Computed values

GGA-PBEsol predicts that LuAu2In (Fm-3m) has a net magnetic moment of 0.00 μB/formula unit.